Calculated properties

Crystal, Symmetry, Case, Functional, Result, measured
VWO4, I4_1md, -, r2SCAN+DMFT at 600 K with no U on the anions, photon energy at α = 5 × 10⁴ cm⁻¹ for an insulator in DMFT 1.1 eV; share of incident solar energy absorbed by a 200 nm thin film in DMFT 78 %; α(633 nm) from DMFT 18.8 per μm; DMFT reflectance at 633 nm 22 %, -
delta′-SrSiO3, P21/c, -, r2SCAN, root-mean-square displacement of Sr along one axis at 298 K 0.086 Å; root-mean-square displacement of Si along one axis at 298 K 0.071 Å; root-mean-square displacement of O along one axis at 298 K 0.096 Å, -
ZrPd7, Fm-3m, -, r2SCAN, N(E_F) 0.62 per eV per atom, -
CsCeGeS4, P21/m, -, r2SCAN+rVV10, convex hull distance ΔE_hull 6 meV per atom; E_coh per atom 4.58 eV/atom; calculated density 4.00 g/cm³, "CsCeGeS4 (orthorhombic): density 3.954 g/cm³ (single crystal, calculated from X-ray cell)"
YPdCd4, F-43m, -, HSE06, calculated bandgap energy 0.0 eV, -
Sc5Bi4, I4/m, -, r2SCAN+rVV10, B_0 42 GPa, -
FeAl6, Cmcm, "(110) slab, terminated by Al over 2 Al", r2SCAN, surface energy γ 1.3 J m⁻², -
CuMgBr4, C2/m, -, r2SCAN+rVV10 shifted to the HSE06 gap, "n (λ = 589 nm, E at 41° to a) 1.50; refractive index n_b at 589 nm 2.01; refractive index at 16° from [001] at a wavelength of 589 nm 2.76", -
Cu2NpRuO8, Cmmm, -, r2SCAN, Cu spin moment magnitude (with SOC) 0.67 μB; Np spin moment magnitude (with SOC) 0.91 μB; Ru spin moment magnitude (with SOC) 0.32 μB, -
Hf2ZrSi, Cmcm, -, r2SCAN, mean atomic volume 20 A^3/atom, -
SrAgIn2, R3m, -, r2SCAN, Sr 4d PDOS at E_F (states/eV/Sr atom) 0.38; Ag 4d PDOS at E_F (states/eV/Ag atom) 0.044; In 5s PDOS at E_F (states/eV/In atom) 0.054; In 5p PDOS at E_F (states/eV/In atom) 0.39, -
ZnRhSnS4, Imma, -, r2SCAN, Zn 3d PDOS at E_F (states/eV/Zn atom) 0.005; Rh 4d PDOS at E_F (states/eV/Rh atom) 0.69; Sn 5s PDOS at E_F (states/eV/Sn atom) 0.17; Sn 5p PDOS at E_F (states/eV/Sn atom) 0.041; S 3p PDOS at E_F (states/eV/S atom) 0.18, -
La2GaN3, C2/c, at a temperature of 300 K, r2SCAN, κ_L 2.7 W m-1 K-1; isotopically pure κ_ph 2.7 W m-1 K-1; κ_lat (grain size 100 nm) 2.0 W m-1 K-1; thermal diffusivity due to phonons 1.2 mm²/s; ρc_v 2.22 MJ/(m³ K); heat-capacity-weighted anharmonic linewidth (% of frequency) 2.8, -
CaHgGe, P63/mmc, -, r2SCAN, lattice parameter a 4.530 Å; c 8.239 Å; calculated density 7.105 g/cm³; mean distance to the closest neighbouring atom 2.854 Å; shortest distance between mercury and a neighbouring atom 2.616 Å, -
Ca2RhAl, R3m, -, r2SCAN+rVV10, ω_p 4.38 eV; rms band velocity at the Fermi level 5.86 ×10⁵ m/s; ρ_0λ product 15.9 ×10⁻¹⁶ Ω m²; lowest Drude plasma frequency 4.12 eV; maximum Drude plasma frequency 4.51 eV; ρλ product along the best axis 15.8 ×10⁻¹⁶ Ω m², -
LaGaBi2, P6/mmm, -, r2SCAN, calculated density 8.75 g/cm³; formation energy ΔE_cp relative to the most competing phases -11 meV per atom; E_coh per atom 3.51 eV/atom; DOS at E_F 0.27 per eV per atom, -